DFT results

With r2SCAN, we obtain for Fe₃O₆Se in R3, #146 a conventional cell volume (hexagonal axes, 30 atoms) of 334.2 Å³ and a volume per atom of 11.14 Å³. Calculations on Cu7Ga in Fm-3m with r2SCAN yield a volume of the unit cell of 377.3 Å³ and a number of atoms in the cell of 32. With HSE06, we obtain for CdGeP₂ chalcopyrite a volume of the unit cell of 359.7 Å³, a number of atoms in the cell of 16 and a volume per atom of 22.48 Å³. With r2SCAN, we obtain for the magnesium bismuth antimonide Mg₃BiSb in P3m1, #156 a conventional cell volume (5 atoms) of 135.1 Å³. With r2SCAN, we obtain for the Ta-Au-Ag compound TaAuAg in P4/nmm, #129 a cell volume (6 atoms) of 104.6 Å³. Calculations on ordered Si₀.₅Ge₀.₅ in P3m1, #156 with Tersoff (force field) yield a conventional cell volume (8 atoms) of 170.2 Å³. With PBEsol, we obtain for the gallium lutetium indium oxide Ga₄LuIn₃O₁₂ in R3, #146 a unit-cell volume (hexagonal axes) of 697.2 Å³ and a number of atoms in the cell of 60. Calculations on YCuTe2 in P3m1 with r2SCAN+rVV10 yield a volume of the unit cell of 111.2 Å³ and a number of formula units Z of 1. With vdW-DF3-opt2, we obtain for the Zn-Al compound Zn₃Al in Pm3̄m, #221 a volume of the conventional unit cell (4 atoms) of 60.06 Å³ and a volume per atom of 15.02 Å³. With PBE+D3(BJ), we obtain for the tungsten molybdenum sulfide WMoS₄ in P3̄m1, #164 a unit cell volume of 208.0 Å³ and a number of formula units Z of 2. Calculations on PSbTi₂ in P6₃/mmc, #194 with optB88-vdW yield a cell volume V of 147.4 Å³ and a number of formula units Z of 2. With r2SCAN, we obtain for the Cu-Au-Mg compound Cu₃AuMg₆ in Amm2, #38 a unit cell volume of 340.1 Å³ and a number of atoms in the cell of 20. Calculations on ordered Al₀.₂₅In₀.₇₅P in P4̄3m, #215 with PBEsol yield a unit cell volume of 192.1 Å³ and a number of atoms in the cell of 8. Calculations on NiHf2 in Fm-3m with LDA yield a conventional cell volume of 222.7 Å³ and a number of atoms in the cell of 12. With r2SCAN, we obtain for the Pb-Sn compound PbSn in R3̄m, #166 a unit cell volume (hexagonal axes) of 176.2 Å³, a number of formula units Z of 3 and a volume per atom of 29.37 Å³. With LDA, we obtain for the Ba-Pt-Mg compound BaPt₄Mg in F4̄3m, #216 a cell volume V (Z = 4) of 444.2 Å³.